First-principles data

## Co5Si (Pmmn)
r2SCAN results
remark: metallic, and in good metals electrons carry most of the heat
Pugh ratio (K/G): 2.73
speed of sound (longitudinal): 5.90 km/s
S-wave velocity VS: 2.93 km/s
mean acoustic wave velocity: 3.28 km/s
Debye temp.: 442 K
lower limit of lattice thermal conductivity: 1.3 W/(m·K)

## VZn6 (Fm-3m)
r2SCAN results
remark: metallic, and in good metals electrons carry most of the heat
Pugh ratio (K/G): 2.13
speed of sound (longitudinal): 4.67 km/s
S-wave velocity VS: 2.51 km/s
mean acoustic wave velocity: 2.80 km/s
Debye temp.: 334 K
lower limit of lattice thermal conductivity: 0.87 W/(m·K)

## Zn2VO(PO4)2 (I4cm)
r2SCAN+U results
Pugh ratio (K/G): 2.92
speed of sound (longitudinal): 5.69 km/s
S-wave velocity VS: 2.76 km/s
mean acoustic wave velocity: 3.10 km/s
Debye temp.: 394 K
lower limit of lattice thermal conductivity: 1.1 W/(m·K)

## La2MgPt3Zn4 (P-4m2)
r2SCAN results
remark: metallic, and in good metals electrons carry most of the heat
Pugh ratio (K/G): 3.60
speed of sound (longitudinal): 3.73 km/s
S-wave velocity VS: 1.68 km/s
mean acoustic wave velocity: 1.89 km/s
Debye temp.: 209 K
lower limit of lattice thermal conductivity: 0.54 W/(m·K)

## BaPd6In4 (P-6m2)
r2SCAN results
remark: metallic, and in good metals electrons carry most of the heat
Pugh ratio (K/G): 4.77
speed of sound (longitudinal): 3.73 km/s
S-wave velocity VS: 1.51 km/s
mean acoustic wave velocity: 1.71 km/s
Debye temp.: 187 K
lower limit of lattice thermal conductivity: 0.51 W/(m·K)

## Ru6ZnAl5 (Immm)
r2SCAN results
remark: metallic, and in good metals electrons carry most of the heat
Pugh ratio (K/G): 1.94
speed of sound (longitudinal): 6.63 km/s
S-wave velocity VS: 3.66 km/s
mean acoustic wave velocity: 4.08 km/s
Debye temp.: 513 K
lower limit of lattice thermal conductivity: 1.4 W/(m·K)

## TiRhZnIn (F-43m)
r2SCAN results
remark: metallic, and in good metals electrons carry most of the heat
Pugh ratio (K/G): 7.69
speed of sound (longitudinal): 4.50 km/s
S-wave velocity VS: 1.50 km/s
mean acoustic wave velocity: 1.70 km/s
Debye temp.: 202 K
lower limit of lattice thermal conductivity: 0.66 W/(m·K)

## C26H19N3O6 (C2)
r2SCAN+rVV10 results
Pugh ratio (K/G): 3.05
speed of sound (longitudinal): 3.64 km/s
S-wave velocity VS: 1.74 km/s
mean acoustic wave velocity: 1.95 km/s
Debye temp.: 271 K
lower limit of lattice thermal conductivity: 0.86 W/(m·K)

## V4W4Mo3 (C2/m)
r2SCAN results
remark: metallic, and in good metals electrons carry most of the heat
Pugh ratio (K/G): 2.64
speed of sound (longitudinal): 5.63 km/s
S-wave velocity VS: 2.82 km/s
mean acoustic wave velocity: 3.17 km/s
Debye temp.: 384 K
lower limit of lattice thermal conductivity: 1.0 W/(m·K)

## Y5ScCu4 (P4/mmm)
r2SCAN results
remark: metallic, and in good metals electrons carry most of the heat
Pugh ratio (K/G): 1.83
speed of sound (longitudinal): 4.56 km/s
S-wave velocity VS: 2.56 km/s
mean acoustic wave velocity: 2.85 km/s
Debye temp.: 300 K
lower limit of lattice thermal conductivity: 0.67 W/(m·K)

## C6H4CuN5 (P-1)
r2SCAN+rVV10 results
Pugh ratio (K/G): 2.09
speed of sound (longitudinal): 4.26 km/s
S-wave velocity VS: 2.30 km/s
mean acoustic wave velocity: 2.57 km/s
Debye temp.: 356 K
lower limit of lattice thermal conductivity: 1.1 W/(m·K)

## Sr2Au4Zn3In (P-4m2)
r2SCAN results
remark: metallic, and in good metals electrons carry most of the heat
Pugh ratio (K/G): 5.05
speed of sound (longitudinal): 3.09 km/s
S-wave velocity VS: 1.22 km/s
mean acoustic wave velocity: 1.39 km/s
Debye temp.: 147 K
lower limit of lattice thermal conductivity: 0.39 W/(m·K)

## LaMgAg4 (F-43m)
r2SCAN results
remark: metallic, and in good metals electrons carry most of the heat
Pugh ratio (K/G): 2.66
speed of sound (longitudinal): 3.85 km/s
S-wave velocity VS: 1.93 km/s
mean acoustic wave velocity: 2.16 km/s
Debye temp.: 232 K
lower limit of lattice thermal conductivity: 0.56 W/(m·K)

## Ba2N2Se (C2/c)
r2SCAN+rVV10 results
Pugh ratio (K/G): 1.80
speed of sound (longitudinal): 3.95 km/s
S-wave velocity VS: 2.23 km/s
mean acoustic wave velocity: 2.49 km/s
Debye temp.: 251 K
lower limit of lattice thermal conductivity: 0.54 W/(m·K)

## Y4CuZn2Ga (R-3m)
r2SCAN results
remark: metallic, and in good metals electrons carry most of the heat
Pugh ratio (K/G): 1.86
speed of sound (longitudinal): 4.51 km/s
S-wave velocity VS: 2.52 km/s
mean acoustic wave velocity: 2.81 km/s
Debye temp.: 297 K
lower limit of lattice thermal conductivity: 0.67 W/(m·K)

## La3Pd5 (P-62m)
r2SCAN results
remark: metallic, and in good metals electrons carry most of the heat
Pugh ratio (K/G): 3.56
speed of sound (longitudinal): 3.76 km/s
S-wave velocity VS: 1.70 km/s
mean acoustic wave velocity: 1.92 km/s
Debye temp.: 202 K
lower limit of lattice thermal conductivity: 0.50 W/(m·K)